Calculated properties

At the r²SCAN+U and HSE06 level, Fe2O6Te (P42/mnm) shows a strongest infrared line of 612 cm-1, a strongest infrared line's intensity of 2389 km/mol, a total infrared intensity of 9149 km/mol and a highest polar longitudinal frequency of 774 cm-1.
According to r²SCAN and HSE06, AuF4 (Fdd2) has a strongest infrared line of 472 cm-1, a strongest infrared line's intensity of 179 km/mol, a total infrared intensity of 881 km/mol and a highest polar longitudinal frequency of 657 cm-1.
According to r2SCAN, ErKO2 (R-3m) has a strongest infrared line of 252 cm-1, a strongest infrared line's intensity of 1860 km/mol, a total infrared intensity of 2415 km/mol and a highest polar longitudinal frequency of 529 cm-1.
According to r²SCAN+rVV10 and r²SCAN, C4H10CaN2O5 (P-1) has a strongest infrared line of 3189 cm-1, a strongest infrared line's intensity of 1786 km/mol, a total infrared intensity of 10317 km/mol and a highest polar longitudinal frequency of 3559 cm-1.
According to r²SCAN+rVV10 and r²SCAN, stannite Ag2CdS4Sn has a strongest infrared line of 329 cm-1, a strongest infrared line's intensity of 615 km/mol, a total infrared intensity of 1918 km/mol and a highest polar longitudinal frequency of 356 cm-1.
According to r2SCAN, Be2GeP4Sn (I-4) has a strongest infrared line of 555 cm-1, a strongest infrared line's intensity of 815 km/mol, a total infrared intensity of 2278 km/mol and a highest polar longitudinal frequency of 609 cm-1.
According to r²SCAN and HSE06, CuO9S3 (Cc) has a strongest infrared line of 1146 cm-1, a strongest infrared line's intensity of 1402 km/mol, a total infrared intensity of 8139 km/mol and a highest polar longitudinal frequency of 1380 cm-1.
At the r2SCAN level, In6O12Te (R-3) shows a strongest infrared line of 393 cm-1, a strongest infrared line's intensity of 2904 km/mol, a total infrared intensity of 12885 km/mol and a highest polar longitudinal frequency of 699 cm-1.
At the r2SCAN level, O14Rb2Te2U3 (P-1) shows a strongest infrared line of 834 cm-1, a strongest infrared line's intensity of 2457 km/mol, a total infrared intensity of 16476 km/mol and a highest polar longitudinal frequency of 909 cm-1.
At the r²SCAN+U and HSE06 level, Ag2Ni3F8 (C2/m) shows a strongest infrared line of 363 cm-1, a strongest infrared line's intensity of 451 km/mol, a total infrared intensity of 2313 km/mol and a highest polar longitudinal frequency of 491 cm-1.
According to r2SCAN, titanite-type AlCaFO4Si has a strongest infrared line of 444 cm-1, a strongest infrared line's intensity of 794 km/mol, a total infrared intensity of 5281 km/mol and a highest polar longitudinal frequency of 1034 cm-1.
According to r²SCAN+rVV10 and r²SCAN, β-BiKSe2 has a strongest infrared line of 62 cm-1, a strongest infrared line's intensity of 592 km/mol, a total infrared intensity of 1226 km/mol and a highest polar longitudinal frequency of 194 cm-1.
According to r²SCAN+U+rVV10 and HSE06, Fe3(SO4)2(OH)5·2H2O (P1) has a strongest infrared line of 1753 cm-1, a strongest infrared line's intensity of 2496 km/mol, a total infrared intensity of 29495 km/mol and a highest polar longitudinal frequency of 3718 cm-1.
At the r²SCAN+U and HSE06 level, InCrWO6 (P-31c) shows a strongest infrared line of 450 cm-1, a strongest infrared line's intensity of 3308 km/mol, a total infrared intensity of 9933 km/mol and a highest polar longitudinal frequency of 769 cm-1.
According to r2SCAN, CdMg2S5Zn2 (I-4m2) has a strongest infrared line of 262 cm-1, a strongest infrared line's intensity of 835 km/mol, a total infrared intensity of 3207 km/mol and a highest polar longitudinal frequency of 416 cm-1.
At the r²SCAN+U and HSE06 level, Ti3V2W(PO4)6 (R3) shows a strongest infrared line of 942 cm-1, a strongest infrared line's intensity of 8932 km/mol, a total infrared intensity of 40258 km/mol and a highest polar longitudinal frequency of 1224 cm-1.
At the r²SCAN+rVV10 and r²SCAN level, NaCl-type SrTe shows a strongest infrared line of 122 cm-1, a strongest infrared line's intensity of 313 km/mol, a total infrared intensity of 313 km/mol and a highest polar longitudinal frequency of 167 cm-1.
According to r2SCAN, BeGe2N4Zn (I-4) has a strongest infrared line of 615 cm-1, a strongest infrared line's intensity of 3027 km/mol, a total infrared intensity of 7472 km/mol and a highest polar longitudinal frequency of 863 cm-1.
According to r²SCAN+rVV10 and r²SCAN, α-GeSe (Pnma) has a strongest infrared line of 164 cm-1, a strongest infrared line's intensity of 226 km/mol, a total infrared intensity of 550 km/mol and a highest polar longitudinal frequency of 231 cm-1.
At the r2SCAN level, KTeOF3 (P42/n) shows a strongest infrared line of 374 cm-1, a strongest infrared line's intensity of 313 km/mol, a total infrared intensity of 1918 km/mol and a highest polar longitudinal frequency of 708 cm-1.
According to r²SCAN and HSE06, IrO6PtSr2 (C2/m) has a strongest infrared line of 631 cm-1, a strongest infrared line's intensity of 2183 km/mol, a total infrared intensity of 10409 km/mol and a highest polar longitudinal frequency of 719 cm-1.
At the r2SCAN level, Zr2RuPdBi2 (I-42d) shows a strongest infrared line of 201 cm-1, a strongest infrared line's intensity of 1089 km/mol, a total infrared intensity of 2228 km/mol and a highest polar longitudinal frequency of 231 cm-1.
According to r²SCAN+rVV10 and r²SCAN, Ca3Sr5Te8 (R-3m) has a strongest infrared line of 146 cm-1, a strongest infrared line's intensity of 963 km/mol, a total infrared intensity of 3173 km/mol and a highest polar longitudinal frequency of 206 cm-1.
According to r²SCAN+U and HSE06, F4Mn3O2 (P42/mnm) has a strongest infrared line of 354 cm-1, a strongest infrared line's intensity of 744 km/mol, a total infrared intensity of 3448 km/mol and a highest polar longitudinal frequency of 711 cm-1.